| compound | system | theory | remark | transition level ε(+2/+4) measured from the VBM [eV] | transition level ε(0/+2) measured from the VBM [eV] | transition level ε(0/+2) measured down from the CBM [eV] |
|---|---|---|---|---|---|---|
| shcherbinaite (divanadium pentoxide) | substitutional sulfur impurity at the oxygen site, 4e (0.25, 0.1, 0.49) | r2SCAN+rVV10 with HSE06 band edges | further charges may be stable | 2.17 | 2.33 | 0.93 |